half-Heusler MnIrSb (space group F-43m) / r2SCAN with spin–orbit coupling / orbital moments (spins along a, Mn): 0.044 μB / orbital moments (spins along a, Ir): 0.082 μB
CoLa2S (space group Cmcm) / r2SCAN with spin–orbit coupling / orbital moments (spins along a, Co): 0.066 μB / orbital moments (spins along c, Co): 0.068 μB
Pt6NiHf (space group P4/mmm) / r2SCAN with spin–orbit coupling / orbital moments (spins along c, Ni): 0.061 μB / orbital moments (spins along a, Ni): 0.058 μB
CuKAsO4 (space group I-4) / r2SCAN with spin–orbit coupling / orbital moments (spins along c, Cu): 0.096 μB / orbital moments (spins along a, Cu): 0.040 μB
Ga2Cu3CaSb2O12 (space group Pn-3) / r2SCAN with spin–orbit coupling / orbital moments (spins along a, Cu): 0.043 μB
Fe6Y12Sb (space group Im-3) / r2SCAN with spin–orbit coupling / orbital moments (spins along a, Y): -0.003 μB / orbital moments (spins along a, Fe): 0.040 μB
GaCo3 (space group P6_3/mmc) / r2SCAN with spin–orbit coupling / orbital moments (spins along c, Co): 0.087 μB / orbital moments (spins along a, Co): 0.076 μB
AlFe6V (space group P4/mmm) / r2SCAN with spin–orbit coupling / orbital moments (spins along c, V): -0.024 μB / orbital moments (spins along a, V): -0.028 μB
Na6CrH8 (space group Fm-3m) / r2SCAN with spin–orbit coupling / orbital moments (spins along a, Cr): -0.015 μB
Pd9Fe2Cr (space group P4/mmm) / r2SCAN with spin–orbit coupling / orbital moments (spins along a, Fe): 0.060 μB
MnSrO2Br (space group Cmcm) / r2SCAN with spin–orbit coupling / orbital moments (spins along b, Mn): -0.017 μB